LiDy4MgHfTaO12 (P-1), gap: G0W0 by G0W0@r²SCAN (remark: 4f levels left out) -> calculated G0W0 direct quasiparticle gap 6.48 eV
HoRbBr4 (No. 15) by G0W0@r²SCAN (remark: 4f levels left out) -> calculated G0W0 direct quasiparticle gap 7.30 eV